Computed values

When Sr4Ni3Au6Hg13 (space group P-6m2) is calculated with PBE, the unit-cell volume (26 atoms) is 627.6 Å³.
When OsDy6O12 (space group R-3) is calculated with r2SCAN+rVV10, the unit-cell volume (hexagonal axes) is 759.8 Å³ and the number of atoms in the cell is 57.